Crystal; Symmetry; System; Functional; Phonon frequency below which 50% of the heat is carried [cm⁻¹]; Phonon frequency below which 90% of the heat is carried [cm⁻¹]
InAlCr2O6; #146; 300 K; r2SCAN+U; 78; 238
Pt2GeO6; #12; 600 K; r2SCAN+rVV10; 85; 200
monazite-type CaSO4; -; 600 K; r2SCAN; 71; 297
BiMgRuO6; #163; 300 K; r2SCAN; 64; 141